{"formula": "YGe2TaO8", "sg": "I-4m2, tetragonal", "xc": "r2SCAN+D3(BJ)", "unit cell volume (24 atoms) [Å³]": 282.9, "volume per atom [Å³]": 11.79}
{"formula": "Zn2SiS4", "sg": "I-4, tetragonal", "xc": "r2SCAN+rVV10", "unit cell volume [Å³]": 275.1, "number of formula units Z": 2, "volume per atom [Å³]": 19.65}
{"formula": "HgNb2O6", "sg": "Pbcn, orthorhombic", "xc": "DFT (r2SCAN)", "conventional cell volume (36 atoms) [Å³]": 464.0}
{"formula": "MgSi2O5", "sg": "Pbam", "xc": "DFT (r2SCAN)", "volume of the conventional unit cell [Å³]": 177.4, "number of atoms in the cell": 16}
{"formula": "beta-MoB", "sg": "Cmcm", "xc": "DFT (r2SCAN)", "unit cell volume (8 atoms) [Å³]": 82.40}
{"formula": "lithium metagermanate", "sg": "P21/c, monoclinic", "xc": "DFT-PBEsol", "volume of the unit cell (24 atoms) [Å³]": 265.4}
{"formula": "Ag7Sn", "sg": "Fm-3m", "xc": "DFT (r2SCAN)", "volume of the conventional unit cell (32 atoms) [Å³]": 575.5}
{"formula": "alluaudite-type KCu4(AsO4)3", "xc": "DFT (r2SCAN)", "cell volume V (Z = 4) [Å³]": 993.6}
{"formula": "In3BPSb3", "sg": "R3m", "xc": "r2SCAN+SOC", "conventional cell volume (hexagonal axes) [Å³]": 682.6, "number of atoms in the cell": 24, "volume per atom [Å³]": 28.44}
{"formula": "Pd2GeSi", "sg": "P21, monoclinic", "xc": "r2SCAN+rVV10", "cell volume (8 atoms) [Å³]": 122.3}
{"formula": "Cu16Zn8HfSi7S32", "sg": "Cm, monoclinic", "xc": "r2SCANh", "unit cell volume (Z = 2) [Å³]": 2330}
{"formula": "Sc5Zr5Ga6", "sg": "Amm2, orthorhombic", "xc": "DFT (r2SCAN)", "unit cell volume (Z = 2) [Å³]": 654.4, "volume per atom [Å³]": 20.45}